Computed values

When Sr2CoScPO3 (P4/nmm) is calculated with DFT (r2SCAN) (remark: without LO-TO splitting), the highest optical phonon frequency at Γ is 648 cm-1. When Pd<sub>2</sub>CrTe<sub>4</sub> (C2/m) (spins up-up-down-down) is calculated with DFT (r2SCAN), the maximum spin magnetic moment on a single atom is 3.324 μ_B. We ran DFT (r2SCAN) on amorphous Co63B22Zr15 (remark: a learned potential made the glass) and found that its vibrational specific heat (harmonic, T = 500 K) is 0.442 J/(g K) and its vibrational specific heat (harmonic, T = 600 K) is 0.450 J/(g K). We ran DFT (r2SCAN) on Sr<sub>2</sub>RhAgN (P4/mmm) and found that its real part ε<sub>1</sub> of the complex permittivity for 633 nm light is -2.0 and its optical dielectric constant (imaginary part, 633 nm) is 11. We ran DFT (r2SCAN) on ScHfCu<sub>4</sub> (F-43m) and found that its absorptive part of the interband relative permittivity at 3 eV is 11 and its absorptive part of the interband relative permittivity at 5 eV is 9.7. When YSc<sub>4</sub>Ga<sub>5</sub> (P4/mmm) is calculated with DFT (r2SCAN), the 4p-projected electron count per Ga site in the occupied bands is 2.3 and the mean energy of the filled gallium 4p states measured from the Fermi level is -2.67 eV. We ran DFT (PBEsol) on ordered Mg<sub>0.4</sub>Zn<sub>0.6</sub>Se<sub>0.4</sub>Te<sub>0.6</sub> (R3m) and found that its wavenumber of the lowest-lying optical phonon at the Brillouin zone centre (negative if imaginary) is 25.65 cm-1. When Sr<sub>5</sub>Pd<sub>2</sub>Au<sub>2</sub> (Cmce) is calculated with DFT (r2SCAN), the plasma energy is 2.35 eV, the RMS Fermi velocity is 3.56 ×10⁵ m/s, the product of resistivity and mean free path is 34.4 ×10⁻¹⁶ Ω m², the ħω_p,min is 2.30 eV, the ħω_p (max) is 2.38 eV and the resistivity–mean free path product along the best axis is 33.1 ×10⁻¹⁶ Ω m². When InScAl<sub>3</sub>Sb<sub>5</sub> (Imm2) is calculated with r2SCANh, the computed E<sub>gap</sub> is 1.4 eV. When Sm<sub>2</sub>Co<sub>17</sub>H<sub>3</sub> (R-3m) is calculated with DFT (r2SCAN), the 5d-projected electron count per Sm site in the occupied bands is 2.5, the mean energy of the filled samarium 5d states measured from the Fermi level is -3.07 eV, the 3d-projected electron count per Co site in the occupied bands is 7.8, the mean energy of the filled cobalt 3d states measured from the Fermi level is -2.72 eV, the 1s-projected electron count per H site in the occupied bands is 1.2 and the mean energy of the filled hydrogen 1s states measured from the Fermi level is -7.28 eV. We ran r2SCAN+rVV10 on ordered SnSe<sub>0.8</sub>S<sub>0.2</sub> (I4/mmm) and found that its 5s-projected electron count per Sn site in the occupied bands is 1.9, its mean energy of the filled tin 5s states measured from the Fermi level is -6.41 eV, its 5p-projected electron count per Sn site in the occupied bands is 1.7, its 4p-projected electron count per Se site in the occupied bands is 4.5, its mean energy of the filled selenium 4p states measured from the Fermi level is -3.74 eV and its 3p-projected electron count per S site in the occupied bands is 4.6. When Ti<sub>4</sub>AlGe<sub>7</sub> (I-4m2) is calculated with DFT (r2SCAN), the bare Drude plasma energy is 2.32 eV, the minimum unscreened ħω_p over polarizations is 1.39 eV, the energy of the lowest-lying plasmon is 18.17 eV, the solar absorptivity of the opaque material is 44 %, the T<sub>lum</sub> (film thickness 10 nm) is 15 % and the width of the hyperbolic region is 0.00 eV. When Pt3AlO8 (R-3m) is calculated with r2SCAN+rVV10, the single-crystal elastic constant C11 is 345 GPa, the single-crystal elastic constant C12 is 105 GPa, the single-crystal elastic constant C13 is 35.2 GPa, the single-crystal elastic constant C33 is 56.3 GPa, the single-crystal elastic constant C44 is 15.7 GPa and the single-crystal elastic constant C14 is 5.9 GPa. When Pd5Au6 (Cmmm) is calculated with DFT (r2SCAN), the formation energy per atom is 0.0 eV atom⁻¹. When the La<sub>3</sub>AlTiS<sub>7</sub>(11-20) surface (P6<sub>3</sub>) (La-terminated, with LaS<sub>2</sub> beneath) is calculated with DFT (r2SCAN), the vertical relaxation of surface lanthanum (negative towards the centre of the slab) is -0.35 Å. When ZrCoGa<sub>5</sub> (P4/mmm) (on the lattice of LuCoGa5) is calculated with DFT (r2SCAN), the average nearest-neighbor distance is 2.576 Å and the average Zr-site bond length (12 nearest neighbors) is 2.918 Å. When Cs<sub>3</sub>MgZn<sub>2</sub>F<sub>9</sub> (P-3m1) is calculated with hybrid DFT (HSE06), the computed E<sub>gap</sub> is 7.2 eV. When Bi4GeTe7 (P-3m1) is calculated with DFT (r2SCAN), the bulk modulus B is 22 GPa. We ran DFT (r2SCAN) on CaCuZn<sub>3</sub> (Cmcm) and found that its avg. Bader vol. (Ca) is 14.2 Å³, its avg. Bader vol. (Cu) is 19.4 Å³ and its avg. Bader vol. (Zn) is 18.7 Å³. We ran DFT (r2SCAN) on Sc<sub>3</sub>MgC (P6<sub>3</sub>/mmc) and found that its interband ε<sub>2</sub> averaged over 800–2500 nm is 29. We ran DFT (r2SCAN) on Hf<sub>2</sub>Ni<sub>2</sub>Pt (P4/mbm) and found that its Bader partial charge averaged over Hf sites is 1.70 e, its Bader partial charge averaged over Ni sites is -1.02 e and its Bader partial charge averaged over Pt sites is -1.36 e. When a crystalline TiWN<sub>2</sub>/a-HfSiO<sub>4</sub> gate stack, interfacial oxygen 2 nm⁻² is calculated with DFT (r2SCAN) (remark: a learned potential made the glass; this method failed its lab check), the eWF is 4.653 eV. When electrons in MgCdS2 (Cm) is calculated with HSE06 with spin–orbit coupling, the maximum S²σ/τ at room temperature is 2.0 ×10¹⁰ W/(m K² s), the maximum S²σ/τ at 600 K is 5.4 ×10¹⁰ W/(m K² s) and the maximum S²σ/τ at 900 K is 9.7 ×10¹⁰ W/(m K² s). We ran Stillinger-Weber (force field) on ordered Cd<sub>0.6</sub>Hg<sub>0.4</sub>Se (I-4m2) (+1% uniaxial strain along [100]) and found that its wavenumber of the lowest-lying optical phonon at the Brillouin zone centre (negative if imaginary) is 43.62 cm-1.